MgYB8 in Cmmm; DFT (r2SCAN); cell volume V: 396.4 Å³; number of atoms in the cell: 40
Ge5S7 in C2/m; DFT (PBEsol); unit cell volume (Z = 2): 459.6 Å³